Calculated properties

At the SevenNet-0 (machine-learned potential) level, MAX-phase Zr2InN (ε_biax = -1.6% in the (0001) plane) shows a cell volume per atom of 17.6 A^3/atom. At the DFT-r2SCAN level, orthorhombic yttrium nickel gallium germanide (YNiGaGe2) (space group Cmmm, orthorhombic) shows a cell volume per atom of 18.0 A^3/atom. According to DFT-HSE06, InGa4P3Sb2 (space group R3m) has a cell volume per atom of 24.8 A^3/atom. According to DFT-r2SCAN, tetragonal PtSO4 (platinum(II) sulfate) (space group P42/m, tetragonal) has a cell volume per atom of 13.7 A^3/atom. At the PET-OMAD-S (machine-learned potential) level, tetragonal indium gallium sulfide (In5GaS8) (space group I-4, tetragonal) shows a cell volume per atom of 23.1 A^3/atom. At the DFT-r2SCAN level, NpCoGe2 (space group Cmcm) shows a cell volume per atom of 17.8 A^3/atom. At the DFT-r2SCAN level, a random substitutional alloy of ZrC1−xNx (x = 0.767) (space group Fm-3m, cubic) shows a cell volume per atom of 12.3 A^3/atom. At the DFT-r2SCAN level, Sr3Rh4Zn2 (space group C2/m) shows a cell volume per atom of 22.1 A^3/atom.